Q: What does r2SCAN give for Ga<sub>2</sub>Co<sub>2</sub>La<sub>3</sub> (No. 71)?
A: The ΔE<sub>hull</sub> is 90 meV atom⁻¹, the cohesive energy E<sub>c</sub> is 4.17 eV/atom, the electronic density of states at the Fermi level N(E<sub>F</sub>) is 0.81 per eV per atom, the unenhanced Sommerfeld coefficient γ is 13.44 mJ/(mol K²) and the volumetric mass density is 6.64 g/cm³.

Task: estimate the r2SCAN result for InAgZr<sub>6</sub> (No. 200).
Answer: ΔE<sub>hull</sub> 31 meV atom⁻¹, cohesive energy E<sub>c</sub> 5.08 eV/atom, electronic density of states at the Fermi level N(E<sub>F</sub>) 0.94 per eV per atom, unenhanced Sommerfeld coefficient γ 17.68 mJ/(mol K²) and volumetric mass density 7.33 g/cm³

Q: What does r2SCAN+rVV10 give for scandium(III) telluride (Sc2Te3) (No. 71)?
A: The vibrational entropy at 50 K is 30.5 J/(mol K), the vibrational entropy at 100 K is 81.0 J/(mol K), the vibrational entropy at 200 K is 153.5 J/(mol K), the vibrational entropy at 298 K is 200.5 J/(mol K), the vibrational entropy at 600 K is 286.0 J/(mol K) and the vibrational entropy at 1000 K is 349.0 J/(mol K).

Task: estimate the r2SCAN+rVV10 result for NbTi<sub>2</sub>Se<sub>6</sub> (No. 12).
Answer: ΔE<sub>hull</sub> 29 meV atom⁻¹, cohesive energy E<sub>c</sub> 4.82 eV/atom, electronic density of states at the Fermi level N(E<sub>F</sub>) 0.39 per eV per atom, unenhanced Sommerfeld coefficient γ 8.19 mJ/(mol K²) and volumetric mass density 5.40 g/cm³

Task: estimate the r2SCAN+U result for CuCrP<sub>2</sub>O<sub>8</sub> (No. 11).
Answer: heat capacity at 50 K and constant volume 17 J/(mol K), heat capacity at 100 K and constant volume 66 J/(mol K), heat capacity at 200 K and constant volume 146 J/(mol K), heat capacity at 298 K and constant volume 196 J/(mol K), heat capacity at 600 K and constant volume 260 J/(mol K) and heat capacity at 1000 K and constant volume 283 J/(mol K)

Task: estimate the r2SCAN result for IrSc<sub>2</sub>O<sub>6</sub> (No. 136).
Answer: heat capacity at 50 K and constant volume 18.0 J/(mol K), heat capacity at 100 K and constant volume 60.3 J/(mol K), heat capacity at 200 K and constant volume 131.4 J/(mol K), heat capacity at 298 K and constant volume 169.2 J/(mol K), heat capacity at 600 K and constant volume 207.9 J/(mol K) and heat capacity at 1000 K and constant volume 217.8 J/(mol K)

Task: estimate the PBEsol+DMFT result for SmCoSb2 (P4/nmm).
Answer: linear specific heat coefficient γ 17.744 mJ/(mol K²)

Task: estimate the r2SCAN+rVV10 result for SrCa2P (R-3m).
Answer: ΔE<sub>hull</sub> 114 meV atom⁻¹, cohesive energy E<sub>c</sub> 3.22 eV/atom, electronic density of states at the Fermi level N(E<sub>F</sub>) 0.34 per eV per atom, unenhanced Sommerfeld coefficient γ 3.16 mJ/(mol K²) and volumetric mass density 2.09 g/cm³